BaGaN (space group C2/m); r2SCAN; total magnetic moment per formula unit: 0.00 μB
Co<sub>2</sub>V<sub>2</sub>O<sub>7</sub> (space group C2/c); EV93 (remark: other calculations of this phase find no net moment); total magnetic moment per formula unit: 6.00 μB
LuPd<sub>2</sub>Ag<sub>2</sub> (space group Cmmm); r2SCAN; total magnetic moment per formula unit: 0.00 μB
Sc<sub>2</sub>Au<sub>3</sub>Sb<sub>3</sub> (space group Imm2); r2SCAN; total magnetic moment per formula unit: 0.00 μB
Zr<sub>3</sub>N<sub>4</sub> (space group R3m); PBEsol; total magnetic moment per formula unit: 0.00 μB
PtReN<sub>2</sub> (space group P-6m2); r2SCAN; total magnetic moment per formula unit: 0.00 μB
GaTa(BO<sub>3</sub>)<sub>2</sub> (space group R-3); r2SCAN; total magnetic moment per formula unit: 0.00 μB
KZn2Po2 (space group P21/c); r2SCAN; total magnetic moment per formula unit: 0.00 μB
Ba<sub>2</sub>Mn<sub>6</sub>O<sub>13</sub> (space group C2/m); PBE+U (remark: another spin order may be lower); total magnetic moment per formula unit: 19.99 μB
SbPO<sub>4</sub> (space group P2<sub>1</sub>/m); r2SCAN+rVV10; total magnetic moment per formula unit: 0.00 μB
NiHf<sub>2</sub>O<sub>6</sub> (space group I4/mmm); r2SCAN+U (remark: the magnetic order is undecided); total magnetic moment per formula unit: 2.07 μB
Cu3OCl2 (space group Imm2); r2SCAN; total magnetic moment per formula unit: 1.00 μB
Sc<sub>4</sub>S (space group R-3m); r2SCAN (remark: the magnetic order is undecided); total magnetic moment per formula unit: 0.00 μB
Mg<sub>3</sub>Ga<sub>2</sub>P<sub>4</sub> (space group R-3m); r2SCAN; total magnetic moment per formula unit: 0.00 μB
ErPdAs (space group P6<sub>3</sub>/mmc); r2SCAN (remark: 4f moments left out); total magnetic moment per formula unit: 0.00 μB
CeAl2Si2 (space group P-3m1); r2SCAN (remark: the magnetic order is undecided); total magnetic moment per formula unit: 1.14 μB
Mg4Pd7As6 (space group Im-3m); PBE; total magnetic moment per formula unit: 0.00 μB
LiMoN2 (space group P63/mmc); r2SCAN; total magnetic moment per formula unit: 0.00 μB
MnSe<sub>2</sub> (space group Cmmm); r2SCAN; total magnetic moment per formula unit: 0.00 μB
KSi<sub>3</sub>VO<sub>9</sub> (space group P-6c2); PBE+U; total magnetic moment per formula unit: 0.00 μB
Zr<sub>2</sub>TiGe<sub>2</sub> (space group P4/mbm); r2SCAN; total magnetic moment per formula unit: 0.00 μB
Ca<sub>9</sub>Pd (space group R-3); r2SCAN; total magnetic moment per formula unit: 0.00 μB
ScTeI (space group Pmmn); rev-vdW-DF2; total magnetic moment per formula unit: 0.00 μB
SrCa<sub>2</sub>SnO (space group P4/mmm); r2SCAN; total magnetic moment per formula unit: 0.00 μB
Ag<sub>5</sub>S<sub>3</sub> (space group Cmcm); r2SCAN+rVV10; total magnetic moment per formula unit: 0.00 μB
Mg<sub>2</sub>Re<sub>4</sub>Si<sub>5</sub> (space group Ibam); r2SCAN; total magnetic moment per formula unit: 0.00 μB
TmSb (space group Fm-3m); LDA (remark: other calculations of this phase find no net moment); total magnetic moment per formula unit: 1.63 μB
Mg<sub>3</sub>MnO<sub>4</sub> (space group Cmmm); r2SCAN+U; total magnetic moment per formula unit: 0.00 μB
BaCu<sub>2</sub>V<sub>2</sub>O<sub>8</sub> (space group I-42d); r2SCAN+U; total magnetic moment per formula unit: 0.00 μB
Ba2 La1 O6 Ru1 (space group #148); r2SCAN (remark: not the ground state); total magnetic moment per formula unit: 3.0 μB
TlNbV<sub>2</sub>O<sub>8</sub> (space group Pc); r2SCAN; total magnetic moment per formula unit: 0.00 μB
LaPt<sub>4</sub>Au (space group F-43m); r2SCAN; total magnetic moment per formula unit: 0.00 μB